Computed values

compound  symmetry  functional  remark  result
KLa<sub>5</sub>C<sub>2</sub>Cl<sub>10</sub>  P2<sub>1</sub>/c, no. 14  r2SCAN+rVV10  -  E_above_hull 0.0 meV/atom; atomization energy per atom 5.17 eV atom⁻¹; density ρ 3.89 g/cm3
BaMo<sub>2</sub>F<sub>8</sub>  Immm, no. 71  r2SCAN+U  -  E_above_hull 43 meV/atom; density ρ 4.95 g/cm3
C<sub>12</sub>H<sub>14</sub>CoN<sub>4</sub>O<sub>6</sub>S<sub>2</sub>  P2<sub>1</sub>/c, no. 14  r2SCAN+rVV10  -  E_above_hull 316 meV/atom; atomization energy per atom 4.71 eV atom⁻¹; density ρ 1.68 g/cm3
CsCeS<sub>3</sub>  C2/m, no. 12  r2SCAN+rVV10  -  E_above_hull 84 meV/atom; atomization energy per atom 4.55 eV atom⁻¹; density ρ 4.08 g/cm3
Cs<sub>3</sub>Y<sub>3</sub>ZrS<sub>8</sub>  R-3m, no. 166  r2SCAN+rVV10  -  E_above_hull 4 meV/atom; atomization energy per atom 5.18 eV atom⁻¹; density ρ 3.80 g/cm3
CaSeF6  R-3  DFT-r2SCAN  -  E_above_hull 114 meV/atom; atomization energy per atom 3.84 eV atom⁻¹; density ρ 3.13 g/cm3
Mg<sub>2</sub>Al<sub>3</sub>MoS<sub>8</sub>  R-3m, no. 166  DFT-r2SCAN  -  E_above_hull 61 meV/atom; atomization energy per atom 4.38 eV atom⁻¹; density ρ 2.97 g/cm3
C<sub>10</sub>H<sub>11</sub>Cl<sub>4</sub>CuN<sub>3</sub>  P-1, no. 2  r2SCAN+rVV10  -  E_above_hull 213 meV/atom; atomization energy per atom 4.61 eV atom⁻¹; density ρ 1.88 g/cm3
GaAlF6  R-3  DFT-r2SCAN  -  E_above_hull 4 meV/atom; atomization energy per atom 4.84 eV atom⁻¹; density ρ 3.94 g/cm3
Rb3Pr2AcTe6  C2/m  r2SCAN+rVV10  4f levels left out  E_above_hull 3 meV/atom; density ρ 5.22 g/cm3; E<sub>form</sub> (SOC) -1.683 eV atom⁻¹
Mg<sub>14</sub>ZnCoO<sub>16</sub>  Pmmm, no. 47  r2SCAN+U  -  E_above_hull 6 meV/atom; density ρ 4.00 g/cm3
KSrTaSe4  P21/m  r2SCAN+rVV10  -  E_above_hull 0.0 meV/atom; atomization energy per atom 4.62 eV atom⁻¹; density ρ 4.76 g/cm3; E<sub>form</sub> (SOC) -1.470 eV atom⁻¹